{"compound": "FeSi2", "space_group": "Fm-3m", "method": "time-dependent r²SCAN", "energy of the dominant peak in the electron energy-loss spectrum from time-dependent DFT [eV]": 20.7}
{"compound": "tetragonal Y₅BS₄", "space_group": "I4/m", "method": "time-dependent LDA", "energy of the dominant peak in the electron energy-loss spectrum from time-dependent DFT [eV]": 17.8}